First-principles data

| crystal | space group | case | experimental value | theory | remark | result |
|---|---|---|---|---|---|---|
| URu4B4 | I41/acd | - | - | r2SCAN meta-GGA | - | electrons per atom (filled shells, U 6d) 2.6; band centre from the Fermi level (filled shells, U 6d) -3.90 eV; electrons per atom (filled shells, U 5f) 2.8; band centre from the Fermi level (filled shells, U 5f) -1.21 eV; electrons per atom (filled shells, Ru 4d) 7.1; band centre from the Fermi level (filled shells, Ru 4d) -3.42 eV |
| InNbS2 | P-6m2 | - | - | r2SCAN meta-GGA | - | colour CIELAB (L*) 68; colour CIELAB (a*) 3; colour CIELAB (b*) -4; colour CIELAB (C*) 5 |
| AgAlS2 | P-4m2 | - | AgAlS2 (chalcopyrite, I-42d): refractive index = 2.3 | r2SCAN meta-GGA | - | lowest optical phonon at the zone centre (negative if imaginary) 63.88 cm⁻¹; mean electronic relative permittivity 5.262; long-wavelength refractive index (mean over directions) 2.294; birefringence (extraordinary less ordinary index) 0.133 |
| NiAs-type IrSn | - | - | - | optB88-vdW | - | lowest optical phonon at the zone centre (negative if imaginary) 93.74 cm⁻¹ |
| ErZrCo2 | Fm-3m | -1.5% biaxial strain in the (110) plane | - | MACE-MPA-0 (machine-learned potential) | - | energy relative to the unstrained cell 4.019 meV/atom; mean in-plane stress, positive in tension -2.568 GPa |
| Ca2ZnO3 | Cmc21 | - | - | r2SCAN meta-GGA | signs depend on the cell's orientation | Pockels coefficient (r33) -2.64 pm/V; Pockels coefficient (r13) -0.53 pm/V; Pockels coefficient (r51) -0.19 pm/V; Pockels coefficient (r23) -0.19 pm/V; Pockels coefficient (r42) -0.03 pm/V |
| ZrNbAlC | P-3m1 | - | - | GGA-PBEsol | - | formation energy -0.64 eV per atom |
| FeIr2 | P-3m1 | - | - | r2SCAN meta-GGA | - | elastic constant (C11) 521 GPa; elastic constant (C12) 167 GPa; elastic constant (C13) 165 GPa; elastic constant (C33) 524 GPa; elastic constant (C44) 106 GPa; elastic constant (C14) -34.8 GPa |
| Y4Pd2O | P2_1/m | - | - | r2SCAN meta-GGA | - | colour CIELAB (L*) 71; colour CIELAB (a*) 5; colour CIELAB (b*) 7; colour CIELAB (C*) 9 |
| monoclinic HfO2 | P21/c | La on Hf's site next to Lu on Hf's site | - | HSE06 hybrid DFT | - | binding energy (positive if they attract) (La_Hf(-1) + Lu_Hf(-1) → La_Hf–Lu_Hf(-2)) -0.15 eV |
| AgBi8Ga16S31 | P1 | - | - | r2SCAN meta-GGA | - | formation energy -0.66 eV per atom |
| Sc4SbTe3 | I4/mmm | - | - | r²SCAN+rVV10 | - | colour CIELAB (L*) 58; colour CIELAB (a*) 1; colour CIELAB (b*) -6; colour CIELAB (C*) 6 |
| ZnPtO3 | R-3 | - | - | HSE06 hybrid DFT | - | calculated band gap 3.31 eV |
| CsNa2SbSe2S2 | Fmm2 | - | - | GGA-PBEsol | - | formation energy -0.80 eV per atom |
| Cs2CrIF6 | I4/mmm | - | - | r²SCAN+U | - | electrons per atom (filled shells, Cs 5p) 6.0; band centre from the valence band top (filled shells, Cs 5p) -7.18 eV; electrons per atom (filled shells, Cr 3d) 3.9; band centre from the valence band top (filled shells, Cr 3d) -2.21 eV; electrons per atom (filled shells, I 5p) 4.3; band centre from the valence band top (filled shells, I 5p) -1.59 eV |
| zinc-blende HgTe | - | temperature: 300 | - | Boltzmann equation in PBEsol | - | mean width of the phonons, as a share of their frequency, at 300 K by the Boltzmann equation in PBEsol 3.89 %; share of the lattice thermal conductivity that is tunnelling between modes at 300 K by the Boltzmann equation in PBEsol 3.37 % |